Zn2Ca2PbSrS6 (space group Amm2); DFT-r2SCAN; unit cell volume 561.5 Å³; number of atoms in the cell 24
Sc2GeO (space group R-3m); DFT-r2SCAN; unit cell volume (hexagonal axes, 12 atoms) 181.4 Å³
TiCo (space group Pm-3m); DFT-r2SCAN; unit cell volume 26.68 Å³; number of formula units Z 1
Ti2Nb5Mo (space group I4/mmm); DFT-PBEsol; unit cell volume (Z = 2) 270.5 Å³
Ga3AlIr4 (space group Im-3m); r2SCAN+rVV10; unit cell volume 218.8 Å³; number of formula units Z 2
Cu2CsI3 (space group Cmcm); PET-OMAD-S (machine-learned potential); unit cell volume 803.2 Å³; number of formula units Z 4
InGaMgS4 (space group R3m); DFT-HSE06; unit cell volume (hexagonal axes, Z = 3) 452.5 Å³
Cd5PbSe6 (space group R3); DFT-r2SCAN; unit cell volume (hexagonal axes, Z = 3) 1093 Å³
CdZnIrSr (space group Cm); MACE-MPA-0 (machine-learned potential); unit cell volume (Z = 2) 199.0 Å³; volume per atom 24.88 Å³
FrAsN2 (space group Fd-3m); rMS-RPBEl; unit cell volume (32 atoms) 574.0 Å³
Nb9O25As (space group C2); r2SCAN+rVV10; unit cell volume 941.5 Å³; number of atoms in the cell 70; volume per atom 13.45 Å³
SCl7B (space group R3m); r2SCAN+rVV10; unit cell volume (hexagonal axes) 731.2 Å³; number of formula units Z 3
IrCoGe2 (space group P21); DFT-PBEsol; unit cell volume (Z = 2) 107.3 Å³
PdAu3I8 (space group C2/m); r2SCAN+rVV10; unit cell volume 826.8 Å³; number of formula units Z 2
β-GeS2; SCAN; unit cell volume (48 atoms) 1313 Å³
Ba2Au6SnSb (space group C2/m); DFT-r2SCAN; unit cell volume (20 atoms) 535.2 Å³